First-principles data

Compound, Space group, Functional, Distance to the next valence band of its spin [eV]
trigonal VTlSbI6, "P312, trigonal", r2SCAN+U+rVV10, 0.02
tetragonal MoWCu2Sr4O12, "P4/m, tetragonal", r²SCAN, 0.03
NaAg2AuCl8, P2/m, r2SCAN+rVV10, 0.00
monoclinic MnCaTlCl5, "C2/c, monoclinic", r2SCAN+U+rVV10, 0.14